Computed values

* YAg3Zn in P2_1/m, no. 11: DFT-r2SCAN intraband plasma frequency 3.36 eV, vF,rms 4.70 ×10⁵ m/s, ρ·λ 22.5 ×10⁻¹⁶ Ω m², smallest intraband plasma frequency 2.93 eV, Drude plasma energy (maximum over directions) 4.00 eV, resistivity scaling figure of merit ρλ for the best axis 16.9 ×10⁻¹⁶ Ω m²
* MgCuP in Pnma, no. 62, antisite Mg on the Cu sublattice: r2SCAN with HSE06 band edges (remark: further charges may be stable) (+/0) donor level above the valence band 0.48 eV, (+/0) donor level below the conduction band 0.01 eV
* Pb5SnSe6 in P4/mmm, no. 123: DFT (LDA) average volume per atom 26.8 A^3/atom
* MnInGaF6 in P312, no. 149: r2SCAN+U in-plane (ab) electron effective mass 0.59 m0, electron effective mass along c 0.43 m0